First-principles data

Compound & Space group & Theory & Result \\
\hline
calcium ferrite-type MgAl2O4 & Pnma & DFT (r2SCAN) & elastic compliance constant s11 at T = 0 K 3.46 1/TPa; elastic compliance constant s22 at T = 0 K 2.11 1/TPa; elastic compliance constant s33 at T = 0 K 2.66 1/TPa; elastic compliance constant s12 at T = 0 K -0.48 1/TPa; elastic compliance constant s13 at T = 0 K -1.06 1/TPa; elastic compliance constant s23 at T = 0 K -0.17 1/TPa \\
black P & Cmce & r²SCAN+rVV10 & elastic compliance constant s11 at T = 0 K 5.67 1/TPa; elastic compliance constant s22 at T = 0 K 21.6 1/TPa; elastic compliance constant s33 at T = 0 K 20.2 1/TPa; elastic compliance constant s12 at T = 0 K -0.89 1/TPa; elastic compliance constant s13 at T = 0 K -4.00 1/TPa; elastic compliance constant s23 at T = 0 K 1.56 1/TPa \\
O1 Zr3 & R-3c & DFT (r2SCAN) & S11 + S12 at 0 K 3.98 1/TPa; elastic compliance constant s13 at T = 0 K -1.56 1/TPa; elastic compliance constant s33 at T = 0 K 5.57 1/TPa \\
Al5 C3 N1 & P6_3/mmc & DFT (r2SCAN) & S11 + S12 at 0 K 2.34 1/TPa; elastic compliance constant s13 at T = 0 K -0.55 1/TPa; elastic compliance constant s33 at T = 0 K 3.27 1/TPa \\